Q: What does r²SCAN+rVV10 give for C10H10O2S2 in C2/c?
A: The elastic constant (C46) is 1.1 GPa.

Q: What does DFT (r2SCAN) give for Mg2Pd4Al3 in C2/m?
A: The elastic constant (C46) is 20.0 GPa.

Task: estimate the DFT (r2SCAN) result for thallium(I) orthovanadate in Imm2.
Answer: elastic constant (C44) 9.7 GPa, elastic constant (C55) 9.7 GPa and elastic constant (C66) 10.2 GPa

Q: What does DFT (r2SCAN) give for Ba3Al2Sn3 in Cmcm?
A: The elastic constant (C11) is 60.0 GPa, the elastic constant (C12) is 20.7 GPa, the elastic constant (C13) is 16.3 GPa, the elastic constant (C22) is 45.2 GPa, the elastic constant (C23) is 12.5 GPa and the elastic constant (C33) is 93.2 GPa.

Q: What does DFT (r2SCAN) give for Fe3NiSb4 in P2/m?
A: The elastic constant (C44) is 35.8 GPa, the elastic constant (C55) is 66.1 GPa, the elastic constant (C66) is 69.7 GPa, the elastic constant (C15) is -0.9 GPa, the elastic constant (C25) is 4.3 GPa and the elastic constant (C35) is -7.5 GPa.

Task: estimate the DFT (r2SCAN) result for BiSc3S6 in P2_1/m.
Answer: elastic constant (C44) 48.6 GPa, elastic constant (C55) 40.0 GPa, elastic constant (C66) 18.7 GPa, elastic constant (C15) 0.4 GPa, elastic constant (C25) 0.3 GPa and elastic constant (C35) -8.0 GPa

Task: estimate the DFT (r2SCAN) result for Na2UW2O10 in P-1.
Answer: elastic constant (C45) 5.5 GPa, elastic constant (C46) 3.9 GPa and elastic constant (C56) 0.3 GPa

Q: What does DFT (r2SCAN) give for AuRhSnSe3 in Cmcm?
A: The elastic constant (C11) is 107 GPa, the elastic constant (C12) is 52.0 GPa, the elastic constant (C13) is 42.7 GPa, the elastic constant (C22) is 76.9 GPa, the elastic constant (C23) is 80.8 GPa and the elastic constant (C33) is 149 GPa.

Q: What does r²SCAN+rVV10 give for ordered LaSe1.75S0.25 in P1?
A: The elastic constant (C24) is -3.6 GPa, the elastic constant (C25) is -0.1 GPa, the elastic constant (C26) is -0.6 GPa, the elastic constant (C34) is -0.2 GPa, the elastic constant (C35) is -0.6 GPa and the elastic constant (C36) is -0.1 GPa.

Q: What does DFT (r2SCAN) give for Ca5Rh2 in C2/c?
A: The elastic constant (C46) is -0.8 GPa.

Q: What does DFT (r2SCAN) give for FePd6Ag in P4/mmm?
A: The elastic constant (C11) is 207 GPa, the elastic constant (C12) is 157 GPa, the elastic constant (C13) is 148 GPa, the elastic constant (C33) is 214 GPa, the elastic constant (C44) is 77.4 GPa and the elastic constant (C66) is 81.8 GPa.

Task: estimate the DFT (r2SCAN) result for Al4GeO8 in C2/m.
Answer: elastic constant (C11) 244 GPa, elastic constant (C12) 134 GPa, elastic constant (C13) 129 GPa, elastic constant (C22) 446 GPa, elastic constant (C23) 102 GPa and elastic constant (C33) 387 GPa

Q: What does DFT (r2SCAN) give for CuAl7 in Fm-3m?
A: The elastic constant (C11) is 155 GPa, the elastic constant (C12) is 71.6 GPa and the elastic constant (C44) is 62.2 GPa.

Task: estimate the r²SCAN+U result for Na2Fe(SO4)F3 in P21/m.
Answer: elastic constant (C44) 31.1 GPa, elastic constant (C55) 16.6 GPa, elastic constant (C66) 20.1 GPa, elastic constant (C15) 2.6 GPa, elastic constant (C25) -2.8 GPa and elastic constant (C35) 11.6 GPa

Task: estimate the DFT (r2SCAN) result for dysprosium oxysulfate in C2/c.
Answer: elastic constant (C11) 188 GPa, elastic constant (C12) 115 GPa, elastic constant (C13) 98.7 GPa, elastic constant (C22) 234 GPa, elastic constant (C23) 87.9 GPa and elastic constant (C33) 217 GPa

Task: estimate the r²SCAN+U result for clinopyroxene LiFeSi2O6 in C2/c.
Answer: elastic constant (C46) 0.6 GPa

Q: What does DFT (r2SCAN) give for Pt9ZnSn2 in P4/mmm?
A: The elastic constant (C11) is 312 GPa, the elastic constant (C12) is 182 GPa, the elastic constant (C13) is 185 GPa, the elastic constant (C33) is 306 GPa, the elastic constant (C44) is 82.9 GPa and the elastic constant (C66) is 82.3 GPa.

Q: What does DFT (r2SCAN) give for BaMg2InSi in I4mm?
A: The elastic constant (C11) is 80.3 GPa, the elastic constant (C12) is 26.9 GPa, the elastic constant (C13) is 26.3 GPa, the elastic constant (C33) is 79.6 GPa, the elastic constant (C44) is 44.7 GPa and the elastic constant (C66) is 33.9 GPa.

Task: estimate the DFT (r2SCAN) result for Y2Rh5B4 in Fmmm.
Answer: elastic constant (C44) 71.2 GPa, elastic constant (C55) 93.5 GPa and elastic constant (C66) 92.5 GPa

Task: estimate the r²SCAN+rVV10 result for C3H10ClN3S in P-1.
Answer: elastic constant (C11) 33.1 GPa, elastic constant (C12) 12.6 GPa, elastic constant (C13) 14.9 GPa, elastic constant (C22) 34.7 GPa, elastic constant (C23) 8.1 GPa and elastic constant (C33) 34.3 GPa

Task: estimate the r²SCAN and HSE06 result for AuAlCr4S8 in F-43m.
Answer: elastic constant (C11) 143 GPa, elastic constant (C12) 74.8 GPa and elastic constant (C44) 44.6 GPa

Q: What does r²SCAN+rVV10 give for YCl2 in R3m?
A: The elastic constant (C11) is 86.0 GPa, the elastic constant (C12) is 26.6 GPa, the elastic constant (C13) is 8.2 GPa, the elastic constant (C33) is 29.9 GPa, the elastic constant (C44) is 7.6 GPa and the elastic constant (C14) is 1.8 GPa.

Q: What does r²SCAN+rVV10 give for Ta2PtSe7 in C2/m?
A: The elastic constant (C11) is 35.4 GPa, the elastic constant (C12) is 12.7 GPa, the elastic constant (C13) is 25.9 GPa, the elastic constant (C22) is 157 GPa, the elastic constant (C23) is 33.6 GPa and the elastic constant (C33) is 90.0 GPa.

Task: estimate the r²SCAN+rVV10 result for C24H27NO6 in P1.
Answer: elastic constant (C24) -2.0 GPa, elastic constant (C25) -0.5 GPa, elastic constant (C26) -1.1 GPa, elastic constant (C34) -4.8 GPa, elastic constant (C35) 1.4 GPa and elastic constant (C36) -3.7 GPa